Simulation summary

## Fe₅SrBa₄O₁₅ (space group No. 123)
r²SCAN+U results
average Bader charge of Ba: 1.58 e
average Bader charge of Sr: 1.64 e
average Bader charge of Fe: 1.94 e
average Bader charge of O: -1.18 e

## Al₂PtHf₆(101̄0) surface (space group No. 189), Hf₂Pt termination above Hf
r2SCAN results
vacuum work function: 4.29 eV